{"compound": "CrHf2NbN4", "space_group": "I-4m2", "method": "GGA-PBEsol", "remark": "another spin order may be lower", "total magnetic moment per formula unit [μB]": 2.87}
{"compound": "Sc2VB5", "space_group": "Cmcm", "method": "r²SCAN", "total magnetic moment [μB/formula unit]": 0.00}